formula, space group, functional, result
tetragonal BaMn2O5Y, No. 123, r²SCAN+U, energy above the hull (EAH) 0.0 meV per atom; density of states at the Fermi energy 0.08 per eV per atom; γ_band 1.80 mJ/(mol K²); crystallographic density Dx 5.88 g/cc
tetragonal As3La2NiRh4, No. 115, r²SCAN, energy above the hull (EAH) 27 meV per atom; cohesive energy per atom 5.22 eV per atom; density of states at the Fermi energy 0.63 per eV per atom; γ_band 14.9 mJ/(mol K²); crystallographic density Dx 8.93 g/cc
tetragonal CuPdSi2Y, No. 119, r²SCAN, energy above the hull (EAH) 0.0 meV per atom; cohesive energy per atom 5.10 eV per atom; density of states at the Fermi energy 0.31 per eV per atom; γ_band 3.70 mJ/(mol K²); crystallographic density Dx 6.42 g/cc
monoclinic Gd5N6Y, No. 12, r²SCAN, energy above the hull (EAH) 2 meV per atom; cohesive energy per atom 6.22 eV per atom; density of states at the Fermi energy 0.02 per eV per atom; γ_band 0.6 mJ/(mol K²); crystallographic density Dx 8.69 g/cc